First-principles data

## BiSeBr (space group Pnma)
rVV10 results
conventional cell volume: 368.7 Å³
number of formula units Z: 4

## Hf3GeO8 (space group I-42m)
HSE06 results
cell volume: 259.0 Å³
number of formula units Z: 2

## KBa2SbO (space group P4/mmm)
MACE-MPA-0 (machine-learned potential) results
volume of the unit cell (5 atoms): 157.0 Å³

## CuGa₄AlTe₈ (space group P4̄2m)
PET-OMat-S (machine-learned potential) results
unit cell volume (Z = 1): 437.8 Å³
volume per atom: 31.27 Å³

## NbNiSi (space group F4̄3m)
PET-OMAD-S (machine-learned potential) results
conventional cell volume: 176.9 Å³
number of formula units Z: 4

## LiCd2InSe4 (space group Pc)
r2SCAN+rVV10 results
cell volume (Z = 2): 432.6 Å³

## Ag4CuAuIn2 (space group Pmm2)
SevenNet-0 (machine-learned potential) results
unit cell volume (Z = 1): 146.0 Å³
volume per atom: 18.25 Å³

## Ba₃CaMoO₇ (space group Cmcm)
r2SCAN results
volume of the unit cell (48 atoms): 767.0 Å³

## Li₂Cd₅ (space group P4/mbm)
PBEsol results
unit cell volume: 276.3 Å³
number of atoms in the cell: 14

## Ca₂TiPbO₆ (space group P4/mmm)
SevenNet-0 (machine-learned potential) results
unit-cell volume: 135.2 Å³
number of atoms in the cell: 10

## IrSCl₃ (space group Cm)
r2SCAN+rVV10 results
conventional cell volume: 466.8 Å³
number of formula units Z: 4
volume per atom: 23.34 Å³

## La₄Zn₅P (space group P3̄m1)
r2SCAN results
conventional cell volume (Z = 2): 512.0 Å³